First-principles data

r2SCAN, from the Fermi surface predicts that tetragonal Nb$_{4}$WSi$_{3}$ [I4/mcm] has an average plasma frequency of 3.03 eV.
r2SCAN, from the Fermi surface predicts that cubic Sc$_{3}$Se$_{3}$S [I4$_{1}$32] has an average plasma frequency of 2.70 eV.